{"formula": "Fe1 O1 S1 Sn1", "sg": "P4/nmm", "xc": "r²SCAN", "cell volume (Z = 2) [Å³]": 139.8}
{"formula": "Al1 Ga1 Y1 Zn2", "sg": "F222", "xc": "r2SCAN+rVV10", "cell volume [Å³]": 355.5, "number of formula units Z": 4}
{"formula": "Al1 Ba2 Ga1 Pb2 Zn4", "sg": "Amm2", "xc": "HSE06", "cell volume [Å³]": 503.3, "number of formula units Z": 2}
{"formula": "Cu2 S2 Se1 Si1", "sg": "Cc", "xc": "PBEsol", "cell volume (24 atoms) [Å³]": 432.1, "volume per atom [Å³]": 18.00}
{"formula": "Hf1 Re1 S6 Sn1", "sg": "P3m1", "xc": "r2SCAN+rVV10", "cell volume [Å³]": 195.4, "number of formula units Z": 1}
{"formula": "URu2Si2", "sg": "I4/mmm", "xc": "HSE06", "remark": "not the ground state; doubtful", "cell volume [Å³]": 164.3, "number of atoms in the cell": 10}
{"formula": "Ag2 Cu2 O5", "sg": "P42/m", "xc": "r²SCAN", "cell volume (Z = 2) [Å³]": 230.9}
{"formula": "indium tantalate (InTaO4)", "sg": "C2/m", "xc": "SevenNet-l3i5 (machine-learned potential)", "cell volume [Å³]": 353.2, "number of atoms in the cell": 24}
{"formula": "Mo2S2SeTe", "sg": "P3m1", "xc": "PET-MAD-S 1.6+D3(BJ) (machine-learned potential)", "cell volume [Å³]": 120.6, "number of formula units Z": 1}
{"formula": "Au6 Cu5 Ga1", "sg": "Immm", "xc": "r²SCAN", "cell volume (24 atoms) [Å³]": 355.2}
{"formula": "Ti3CN2", "sg": "C2/m", "xc": "SevenNet-l3i5 (machine-learned potential)", "cell volume [Å³]": 235.8, "number of formula units Z": 4, "volume per atom [Å³]": 9.827}
{"formula": "Cl1 Cu1 Te2", "sg": "Cmce", "xc": "optB86b-vdW", "cell volume (Z = 8) [Å³]": 845.4}
{"formula": "Hf1 La1 O6 Sb1", "sg": "P21/c", "xc": "r2SCAN+rVV10", "cell volume (Z = 4) [Å³]": 479.5, "volume per atom [Å³]": 13.32}
{"formula": "Ag1 Cd1", "sg": "Pm-3m", "xc": "PW91", "cell volume [Å³]": 38.61, "number of formula units Z": 1}
{"formula": "AuCu3-type ThSn3", "xc": "PBEsol", "cell volume [Å³]": 103.0, "number of atoms in the cell": 4}
{"formula": "cesium hydroxide (CsOH)", "sg": "Cmc21", "xc": "HSE06", "cell volume [Å³]": 232.2, "number of atoms in the cell": 12}